First-principles data

1. AuCu3-type YbSn3(100) surface, top layer 2 Sn, then YbSn and, on the other side, top layer YbSn, then 2 Sn: r²SCAN mean surface energy 0.65 J/m², mean tensile surface stress averaged over directions 1.0 N/m
2. 6H-Ba3YIr2O9(10-11) surface, top layer Ba2O6, then Ir and, on the other side, top layer BaO, then Y: r²SCAN mean surface energy 1.17 J/m², mean tensile surface stress averaged over directions 0.3 N/m
3. Ir4Ge5(001) surface (space group #116), top layer IrGe2, then Ir and, on the other side, top layer Ir, then 2 Ge: r²SCAN mean surface energy 1.97 J/m², mean tensile surface stress averaged over directions -0.4 N/m
4. SrAu2ZnSn(101) surface (space group #119), top layer half a layer of Sr, then Zn and, on the other side, top layer half a layer of Sr, then Sn: r²SCAN mean surface energy 0.84 J/m², mean tensile surface stress averaged over directions 0.4 N/m
5. NaGe3P3 (space group Pmc21), (011) surface, ending in Ge over Na and, on the other side, ending in Na over P: r²SCAN mean surface energy 0.57 J/m², mean tensile surface stress averaged over directions -0.2 N/m
6. BaTiOF4(001) surface (space group #57), top layer half a layer of OF2, then BaTiF2: r²SCAN mean surface energy 0.65 J/m², filled surface states above valence top 0.84 eV, empty surface states below conduction bottom 0.11 eV, mean tensile surface stress averaged over directions 0.6 N/m
7. VO3 (space group C2/m), (100) surface, ending in VO2 over O and, on the other side, ending in O over O: r2SCAN+rVV10 mean surface energy 0.27 J/m², mean tensile surface stress averaged over directions 0.6 N/m
8. ordered Mg0.5Cd0.5GeP2(001) surface (space group #82), top layer half a layer of CdGe, then 2 P: r²SCAN mean surface energy 0.93 J/m², filled surface states above valence top 0.11 eV, empty surface states below conduction bottom 1.13 eV, mean tensile surface stress averaged over directions 1.0 N/m